First-principles data

## Sr4Mg3F14 in #189
r2SCAN results
mean Bader charge on strontium atoms: 1.73 e
mean Bader charge on magnesium atoms: 1.79 e
mean Bader charge on fluorine atoms: -0.88 e

## Pd3Zn in I4/mmm
r2SCAN results
mean Bader charge on palladium atoms: -0.19 e
mean Bader charge on zinc atoms: 0.57 e

## KEu(NH2)3 in #14
r2SCAN results
mean Bader charge on potassium atoms: 0.82 e
mean Bader charge on europium atoms: 1.61 e
mean Bader charge on nitrogen atoms: -1.39 e
mean Bader charge on hydrogen atoms: 0.29 e

## C12H13N7O3 in #2
r²SCAN+rVV10 results
mean Bader charge on carbon atoms: 0.86 e
mean Bader charge on hydrogen atoms: 0.19 e
mean Bader charge on oxygen atoms: -1.25 e
mean Bader charge on nitrogen atoms: -1.30 e

## Cs2Sn(NH2)6 in P-3
r²SCAN+rVV10 results
mean Bader charge on cesium atoms: 0.85 e
mean Bader charge on tin atoms: 2.29 e
mean Bader charge on nitrogen atoms: -1.30 e
mean Bader charge on hydrogen atoms: 0.32 e

## Pd8SiTe2 in #12
r2SCAN results
mean Bader charge on palladium atoms: -0.18 e
mean Bader charge on silicon atoms: 0.87 e
mean Bader charge on tellurium atoms: 0.28 e

## YCuSnSe3 in #11
r²SCAN+rVV10 results
mean Bader charge on yttrium atoms: 1.92 e
mean Bader charge on copper atoms: 0.30 e
mean Bader charge on tin atoms: 1.04 e
mean Bader charge on selenium atoms: -1.09 e

## K3Ir2O6 in #148
r2SCAN results
mean Bader charge on potassium atoms: 0.86 e
mean Bader charge on iridium atoms: 1.77 e
mean Bader charge on oxygen atoms: -1.02 e

## CaVGe3 in P63/mmc
r2SCAN results
mean Bader charge on calcium atoms: 1.38 e
mean Bader charge on vanadium atoms: 0.88 e
mean Bader charge on germanium atoms: -0.76 e

## ScCoNi2C in #123
r2SCAN results
mean Bader charge on scandium atoms: 1.59 e
mean Bader charge on cobalt atoms: -0.02 e
mean Bader charge on nickel atoms: -0.17 e
mean Bader charge on carbon atoms: -1.23 e

## Ba2Fe2AlF11 in #145
r²SCAN+U results
mean Bader charge on barium atoms: 1.77 e
mean Bader charge on iron atoms: 1.58 e
mean Bader charge on aluminum atoms: 2.63 e
mean Bader charge on fluorine atoms: -0.85 e

## BaIr2O6 in #146
r2SCAN results
mean Bader charge on barium atoms: 1.67 e
mean Bader charge on iridium atoms: 2.05 e
mean Bader charge on oxygen atoms: -0.96 e

## La2Pd6As3 in #189
r2SCAN results
mean Bader charge on lanthanum atoms: 1.64 e
mean Bader charge on palladium atoms: -0.35 e
mean Bader charge on arsenic atoms: -0.40 e

## Ni2As in Cmc21
r2SCAN results
mean Bader charge on nickel atoms: 0.12 e
mean Bader charge on arsenic atoms: -0.24 e

## RbNaPaBr6 in #163
r²SCAN+rVV10 results
mean Bader charge on rubidium atoms: 0.86 e
mean Bader charge on sodium atoms: 0.88 e
mean Bader charge on protactinium atoms: 2.34 e
mean Bader charge on bromine atoms: -0.68 e

## BaAuGe2 in #63
r2SCAN results
mean Bader charge on barium atoms: 1.29 e
mean Bader charge on gold atoms: -0.88 e
mean Bader charge on germanium atoms: -0.20 e

## Ti2NbCo3 in #74
r2SCAN results
mean Bader charge on titanium atoms: 1.33 e
mean Bader charge on niobium atoms: 0.75 e
mean Bader charge on cobalt atoms: -1.14 e

## ordered Sr3.5Ca0.5RhO6 in #155
r2SCAN results
mean Bader charge on strontium atoms: 1.57 e
mean Bader charge on calcium atoms: 1.51 e
mean Bader charge on rhodium atoms: 1.46 e
mean Bader charge on oxygen atoms: -1.29 e

## ZrFe4Ni in F-43m
r2SCAN results
mean Bader charge on zirconium atoms: 1.54 e
mean Bader charge on iron atoms: -0.30 e
mean Bader charge on nickel atoms: -0.36 e

## AlTaO4 in #14
r2SCAN results
mean Bader charge on aluminum atoms: 2.60 e
mean Bader charge on tantalum atoms: 3.08 e
mean Bader charge on oxygen atoms: -1.42 e

## SrNiAu11 in #12
r2SCAN results
mean Bader charge on strontium atoms: 1.51 e
mean Bader charge on nickel atoms: 0.34 e
mean Bader charge on gold atoms: -0.17 e

## TlFeOsO6 in #149
r²SCAN+U results
mean Bader charge on thallium atoms: 1.66 e
mean Bader charge on iron atoms: 1.94 e
mean Bader charge on osmium atoms: 2.58 e
mean Bader charge on oxygen atoms: -1.03 e

## MnPd5Sn3 in #193
r2SCAN results
mean Bader charge on manganese atoms: 0.77 e
mean Bader charge on palladium atoms: -0.54 e
mean Bader charge on tin atoms: 0.64 e

## AuIrS2 in #166
r2SCAN results
mean Bader charge on gold atoms: 0.15 e
mean Bader charge on iridium atoms: 0.62 e
mean Bader charge on sulfur atoms: -0.38 e

## ordered Cs0.25Na0.5Li0.25H in #63
r2SCAN results
mean Bader charge on cesium atoms: 0.73 e
mean Bader charge on sodium atoms: 0.84 e
mean Bader charge on lithium atoms: 0.87 e
mean Bader charge on hydrogen atoms: -0.82 e

## LaAuGe3 in Cmcm
r2SCAN results
mean Bader charge on lanthanum atoms: 1.61 e
mean Bader charge on gold atoms: -0.95 e
mean Bader charge on germanium atoms: -0.22 e

## WNi4Pt5 in #123
r2SCAN results
mean Bader charge on tungsten atoms: 0.98 e
mean Bader charge on nickel atoms: 0.40 e
mean Bader charge on platinum atoms: -0.52 e

## Cu2O3 in #43
r2SCAN results
mean Bader charge on copper atoms: 1.34 e
mean Bader charge on oxygen atoms: -0.90 e

## Zr12CuAl3 in P4/mmm
r2SCAN results
mean Bader charge on zirconium atoms: 0.44 e
mean Bader charge on copper atoms: -1.50 e
mean Bader charge on aluminum atoms: -1.27 e

## Bi2CoMnO6 in #15
r²SCAN+U results
mean Bader charge on bismuth atoms: 1.95 e
mean Bader charge on cobalt atoms: 1.43 e
mean Bader charge on manganese atoms: 1.99 e
mean Bader charge on oxygen atoms: -1.22 e

## C9H8BrN3O in #2
r²SCAN+rVV10 results
mean Bader charge on carbon atoms: 0.12 e
mean Bader charge on hydrogen atoms: 0.08 e
mean Bader charge on oxygen atoms: -1.19 e
mean Bader charge on nitrogen atoms: -0.17 e
mean Bader charge on bromine atoms: -0.06 e

## CaBi7Ti6O24 in #1
r2SCAN results
mean Bader charge on calcium atoms: 1.61 e
mean Bader charge on bismuth atoms: 2.02 e
mean Bader charge on titanium atoms: 2.31 e
mean Bader charge on oxygen atoms: -1.23 e